Calculated properties

Rb2LaYS4 in P2/m by r²SCAN+rVV10 -> energy above hull 11 meV/atom, cohesive energy 4.99 eV/atom, density 3.81 g/cm³
Mn2GaCrO6 in P1 by r²SCAN+U -> energy above hull 60 meV/atom, density 5.45 g/cm³
Na2BSO4F3 in P-1 by r2SCAN meta-GGA -> energy above hull 0.0 meV/atom, cohesive energy 4.73 eV/atom, density 2.69 g/cm³
AgSbF6 (silver hexafluoroantimonate) in Ia-3 by r2SCAN meta-GGA -> energy above hull 0.0 meV/atom, cohesive energy 3.56 eV/atom, density 4.97 g/cm³, formation energy with spin-orbit coupling -2.218 eV/atom; vs expt.: density = 4.75 g/cm³ (KSbF6 type, cubic, pycnometry)
InIrSe3 in P3 by r2SCAN meta-GGA -> energy above hull 81 meV/atom, cohesive energy 3.87 eV/atom, density 7.56 g/cm³, formation energy with spin-orbit coupling -0.449 eV/atom
K4ZnCl6 in R-3c by r²SCAN+rVV10 -> energy above hull 17 meV/atom, cohesive energy 3.27 eV/atom, density 2.46 g/cm³
VWO4 in Pna21 by r²SCAN+U -> energy above hull 48 meV/atom, density 7.77 g/cm³
Ca3EuBi2O in I4mm by r²SCAN+rVV10 -> energy above hull 1 meV/atom, cohesive energy 4.19 eV/atom, density 6.25 g/cm³, formation energy with spin-orbit coupling -1.740 eV/atom
Li3MnFeO6 in C2 by r²SCAN+U -> energy above hull 68 meV/atom, density 3.82 g/cm³
C10H16O2 in P21 by r²SCAN+rVV10 -> energy above hull 137 meV/atom, cohesive energy 4.52 eV/atom, density 1.30 g/cm³
LaAg2BiO2S2 in P4mm by r2SCAN meta-GGA -> energy above hull 48 meV/atom, cohesive energy 4.40 eV/atom, density 7.45 g/cm³, formation energy with spin-orbit coupling -1.402 eV/atom
Ca2SnO4 (calcium orthostannate) in Pccn by r2SCAN meta-GGA -> energy above hull 74 meV/atom, cohesive energy 5.34 eV/atom, density 4.60 g/cm³, formation energy with spin-orbit coupling -2.654 eV/atom
LaOsN3 in P21/c by r2SCAN meta-GGA -> energy above hull 198 meV/atom, cohesive energy 5.79 eV/atom, density 7.38 g/cm³, formation energy with spin-orbit coupling -0.509 eV/atom
CaLaMgTaO6 in Pc by r2SCAN meta-GGA -> energy above hull 0.0 meV/atom, cohesive energy 6.67 eV/atom, density 6.47 g/cm³, formation energy with spin-orbit coupling -3.401 eV/atom
LiSrSmS3 in C2/m by r2SCAN meta-GGA (remark: 4f levels left out) -> energy above hull 0.0 meV/atom, density 4.04 g/cm³
AgBiFe2O6(O2) in P1 by r2SCAN meta-GGA -> energy above hull 91 meV/atom, cohesive energy 4.03 eV/atom, density 6.07 g/cm³, formation energy with spin-orbit coupling -0.896 eV/atom
AgNpBr5 in C2/c by r²SCAN+rVV10 -> energy above hull 46 meV/atom, cohesive energy 3.45 eV/atom, density 5.34 g/cm³, formation energy with spin-orbit coupling -1.224 eV/atom
Sr2ZnO2IBr in I4mm by r²SCAN+rVV10 -> energy above hull 14 meV/atom, cohesive energy 4.34 eV/atom, density 5.31 g/cm³, formation energy with spin-orbit coupling -2.302 eV/atom
CaLaO2I in P21/m by r²SCAN+rVV10 -> energy above hull 68 meV/atom, cohesive energy 5.82 eV/atom, density 4.68 g/cm³, formation energy with spin-orbit coupling -3.101 eV/atom
moganite (SiO2) in C2/c by r2SCAN meta-GGA -> energy above hull 0.0 meV/atom, cohesive energy 6.47 eV/atom, density 2.63 g/cm³; vs expt.: SiO2 (hexagonal quartz-like): density = 2.65 g/cm³; SiO2 (phase not stated): cohesive energy = 433 kcal/mol
Li2UO3 in Cmmm by r²SCAN+U -> energy above hull 38 meV/atom, density 6.48 g/cm³
Ba2SnS3F2 in Pnma by r2SCAN meta-GGA -> energy above hull 0.0 meV/atom, cohesive energy 4.70 eV/atom, density 4.56 g/cm³, formation energy with spin-orbit coupling -2.456 eV/atom
DyYN2 in P4/mmm by r2SCAN meta-GGA (remark: 4f levels left out) -> energy above hull 1 meV/atom, density 7.93 g/cm³
Mn3TeO8 in P1 by r²SCAN+U -> energy above hull 29 meV/atom, density 5.63 g/cm³, formation energy with spin-orbit coupling -1.672 eV/atom